r2SCAN+rVV10 predicts that Th2PaPuSe4 (P2/m) has an energy above hull of 31 meV/atom, a cohesive energy of 5.94 eV/atom, a states at Fermi level of 0.74 per eV per atom, an unenhanced Sommerfeld coefficient of 13.92 mJ/(mol K²), a density of 10.34 g/cm³ and a formation energy with spin-orbit coupling of -1.660 eV/atom.

DFT-r2SCAN gives monoclinic Ca2BiPdO6 (P2_1/c, #14) an energy above hull of 45 meV/atom, a cohesive energy of 4.57 eV/atom, a states at Fermi level of 0.23 per eV per atom, an unenhanced Sommerfeld coefficient of 5.4 mJ/(mol K²), a density of 6.39 g/cm³ and a formation energy with spin-orbit coupling of -1.764 eV/atom.